Calculated properties

At the r2SCAN+rVV10 level, tetragonal silver zinc telluride (AgZnTe<sub>2</sub>) in I-42d, No. 122 (at 300 K) (remark: metallic, and in good metals electrons carry most of the heat; the lattice part leaves out scattering by electrons, so may be too high) shows a lattice thermal conductivity along the a axis of 1.9 W/mK, a b-axis lattice thermal conductivity of 1.9 W/mK and a κ<sub>L</sub>,c of 2.1 W/mK.

According to r²SCAN, BaH2SiP4O14 in P-1 (at 600 K) has a b-axis lattice thermal conductivity of 1.9 W/mK and a κ<sub>L</sub>,c of 1.1 W/mK.

According to r2SCAN+rVV10, tetragonal silver aluminum telluride (AgAl<sub>5</sub>Te<sub>8</sub>) in P-42m, No. 111 (at 600 K) has a lattice thermal conductivity of 1.3 W/mK, an isotopically pure lattice thermal conductivity of 1.3 W/mK, a lattice thermal conductivity of a polycrystal with 100 nm grains of 1.0 W/mK, a thermal diffusivity of the lattice of 0.98 mm²/s, a C<sub>V</sub> of 1.31 MJ/(m³ K) and a mode-heat-capacity-weighted average anharmonic linewidth as a percentage of frequency of 2.8.

At the r²SCAN level, rhombohedral gallium aluminum oxide (Ga<sub>3</sub>AlO<sub>6</sub>) in R-3, No. 148 (at 300 K) shows a lattice thermal conductivity of 13 W/mK, an isotopically pure lattice thermal conductivity of 13 W/mK, a lattice thermal conductivity of a polycrystal with 100 nm grains of 7.0 W/mK, a thermal diffusivity of the lattice of 4.0 mm²/s, a C<sub>V</sub> of 3.17 MJ/(m³ K) and a mode-heat-capacity-weighted average anharmonic linewidth as a percentage of frequency of 1.6.